Simulation summary

When RuIrO₄ in I4₁md is calculated with DFT-PBEsol, the volume of the conventional unit cell (24 atoms) is 249.4 Å³.